r2SCAN+rVV10 gives Pm-3m MgAu(100) on Cmce LaOS(111) a shortest distance across of 1.92 Å and an interface dipole of 1.27 eV.
r2SCAN+U predicts that monoclinic nickel metavanadate (C2/m) (evaluated at temperature T = 300 K) has a median speed (heat carriers along the best direction) of 3.1 km/s and a median lifetime (heat carriers along the best direction) of 1.8 ps.
HSE06 hybrid DFT predicts that the (110) surface of monoclinic ordered Pt2Ge0.2Si0.8 (C2/m) (10.7-Å-thick slab) (remark: doubtful: it includes the strain energy of another functional's geometry) has a surface energy of 2.02 J/m2.
DFT (PBEsol) gives Mn2CoZn (P4mm) (at 10 GPa) (remark: doubtful) a lowest optical phonon at the zone centre (negative if imaginary) of 179.5 cm⁻¹.
WC predicts that Y3InN (Pm-3m) (+2.25% biaxial strain in the (001) plane) has a theoretical band gap of 0.00 eV.
r2SCAN+rVV10 gives rhombohedral Cs3Rb3CdI8 (R-3m) an electrons per atom (filled shells, I 5p) of 5.7 and a band centre from the valence band top (filled shells, I 5p) of -0.58 eV.
r2SCAN meta-GGA gives L12 Ni3Ge an interband ε2 (3 eV) of 9.0 and an interband ε2 (5 eV) of 7.7.
r2SCAN meta-GGA predicts that rhombohedral aluminium sulfide (R-3c) (evaluated at temperature T = 600 K) has a median free path (heat carriers) of 9.2 nm, a median speed (heat carriers) of 3.9 km/s and a median lifetime (heat carriers) of 2.1 ps.
DFT-LDA gives hexagonal Zr3Rh2PdAl3 (P-62m) a density of states within about 0.2 eV of the Fermi level of 0.514 states/eV per atom.
HSE06 hybrid DFT gives Ti2V3 (Fmmm) (remark: without LO-TO splitting) a top optical phonon of 276 cm-1.
optPBE-vdW predicts that rhombohedral GeSb2Se2Te2 (R-3m) has a volume of 28.5 Å³/atom.
r2SCAN meta-GGA predicts that CdMg3Se4 (I-42m) has an elastic constant C33 of 63.43 GPa, an elastic constant C44 of 25.18 GPa, a Poisson's ratio (Hill average) of 0.348, a longitudinal speed of sound in a polycrystal of 4.355 km/s, a transverse speed of sound in a polycrystal of 2.105 km/s and an elastic Debye temperature of 235.3 K.
HSE06@PBE predicts that Cs2AgBiBr6 (Fm-3m) (+3% biaxial strain in the (111) plane, other dimensions held) has a theoretical band gap of 2.14 eV. As measured, unstrained Cs2AgBiBr6 (double perovskite, Fm-3m) has a band gap of 1.95 eV (single crystal, indirect).
r2SCAN+rVV10 gives monoclinic KBiSn2F8 (P2/m) an electron mass (along a) of 0.75 m_e, an electron mass (along b) of 0.82 m_e and an electron mass (along c) of 22 m_e.
r2SCAN+rVV10 predicts that monoclinic MgInF3 (C2/m) has a mean Bader charge (Mg) of 1.79 e, a mean Bader charge (In) of 0.86 e and a mean Bader charge (F) of -0.88 e.
r2SCAN meta-GGA predicts that rhombohedral Ca4TiTa3N8 (R-3m) has an energy of formation of -1.50 eV/atom.
r2SCAN meta-GGA predicts that triclinic Y4Al4O11 (P1) has a net moment of 0.00 μB/atom.
r2SCAN+U gives monoclinic K3Co2F7 (C2) a mean spins with what they induce (Co) of 3 μB.
r2SCAN meta-GGA gives the (101) surface of tetragonal Ba4Zr3TiO12 (P4/mmm) (terminated by O (out of BaO) over TiO (out of TiO2), O (out of BaO), ZrO (out of ZrO2) and BaO, from the bulk band edges) a surface electron affinity of 4.05 eV.
r2SCAN meta-GGA gives tetragonal Ca2MgAu2 (P4/mbm) a width of hyperbolic range of 0.00 eV and a mean interband ε2 from 800 to 2500 nm of 30.
r2SCAN meta-GGA predicts that monoclinic Mg3AgAu6 (P21/m) has an energy of formation of -0.42 eV/atom.
r2SCAN meta-GGA predicts that F_{O}–H_{i} in hafnon (hafnium orthosilicate) (remark: the host may rearrange around F_O–H_i(-2); the host may rearrange around F_O(-1)) has a binding energy (positive if they attract) (F_O(-1) + H_i(-1) → F_O–H_i(-2)) of -0.32 eV.
r2SCAN meta-GGA gives tetragonal YMo2Ge2C (P4/mmm) a mean interband ε2 from 800 to 2500 nm of 28.
Ziman's formula (on r2SCAN's electron-phonon coupling, with PBEsol's spin-orbit correction) predicts that HfZrOs2 (Fm-3m) (spin-orbit: if heavy) has a rise of the phonon-limited resistivity with temperature at 300 K in r2SCAN, with any correction for spin-orbit coupling of 0.368 % per K.